| Formula | Space group | Method | Remark | Energy of mixing from TaB2 and MoB2 in the P6/mmm structure [meV/atom] |
|---|---|---|---|---|
| Ta2MoB6 | R-3m | rSCAN | doubtful: the cell and its end members may not have kept one structure | 4.423 |